Calculated properties

Task: estimate the r2SCAN+rVV10 result for ZrSe3(001) with a TiN(100) overlayer.
Answer: closest atomic contact across the interface 2.88 Å and dipole-induced potential shift at the interface -2.17 eV

Q: What does r2SCAN+rVV10 give for Ac3OsBr3 in P21/m?
A: The computed bandgap is 0.00 eV.

Task: estimate the HSE06+D3 result for triclinic Hf3SeS4Te in P1.
Answer: average distance from S to its 3 nearest neighbors 2.530 Å

Task: estimate the GGA-PBEsol result for trigonal Sc2CH2 in P-3m1 (under biaxial strain of +1% in the (0001) plane).
Answer: near-Fermi-level density of states (DOS, window half-width ≈ 0.2 eV) 0.148 states/eV per atom, E_strained − E_unstrained 1.888 meV per atom and mean in-plane normal stress in the tension-positive convention 2.814 GPa

Q: What does r²SCAN give for Bi6VO12 in R-3?
A: The imaginary part of the dielectric constant due to interband transitions at 3 eV is 1.8 and the imaginary part of the dielectric constant due to interband transitions at 5 eV is 6.5.

Task: estimate the DD-RSH-CAM result for a Bi interstitial in monoclinic bismuth(III) telluride (Bi2Te3) in C2/m (remark: further charges may be stable; From another starting structure this defect rearranged the whole cell, so a lower form exists, its energies are upper limits, and its levels may be wrong).
Answer: charge-state transition level (3+/+) referenced to the VBM 0.38 eV, charge-state transition level (3+/+) under the CBM 0.04 eV, charge-state transition level (+/0) referenced to the VBM 0.41 eV and charge-state transition level (+/0) under the CBM 0.00 eV

Q: What does r²SCAN give for triclinic Ti4TaNb in P-1?
A: The E_form is 0.08 eV atom⁻¹.

Q: What does r²SCAN give for monoclinic Sr6TiRu2O12 in C2/m?
A: The effective electron mass in the a direction is 0.75 mₑ and the effective mass of electrons along the crystallographic b axis is 0.75 mₑ.

Q: What does r²SCAN give for cubic Cu3WSe4 in P-43m?
A: The shortest W–Se distance is 2.42 Å and the shortest Cu–Se distance is 2.43 Å.

Task: estimate the optB88-vdW result for a 2D sheet of monoclinic Ge2SnF8 in C2/m (1 ML).
Answer: surface electron affinity χ 3.69 eV

Task: estimate the rVV10 result for tetragonal NiCo2Al3 in P4/mmm.
Answer: E_form -0.62 eV atom⁻¹

Task: estimate the HSE result for Cl at the O position in orthorhombic lanthanum lutetium oxide (Wyckoff position 4c at (0.45, 0.25, 0.62)) (remark: further charges may be stable).
Answer: charge-state transition level (+/-) referenced to the VBM 5.77 eV and charge-state transition level (+/-) under the CBM 0.60 eV

Task: estimate the r2SCAN+rVV10 result for rhombohedral La8SnBi3Te4 in R-3m.
Answer: reflectivity at 450 nm 33 %, reflectivity at 550 nm 34 %, reflectivity at 633 nm 33 % and reflectivity at 650 nm 33 %

Task: estimate the r²SCAN result for PtAgZn4 in C2/m.
Answer: Re(ε) at 633 nm -11 and imaginary part of the dielectric constant at a wavelength of 633 nm 15

Task: estimate the r2SCAN+rVV10 result for CuGaSe2(103) with a Pt2B(10-10) overlayer (remark: this method failed a lab check: work of separation).
Answer: work of separation per unit area 1.64 J/m²

Q: What does HSE give for Gd2TiO5 in Pnma?
A: The computed bandgap is 5.14 eV.